[a learned potential] LiTiO2 (I41/amd): energy of the lowest competing structure found in a search relative to this crystal (both relaxed with a machine-learning potential, not DFT) = 10 meV atom⁻¹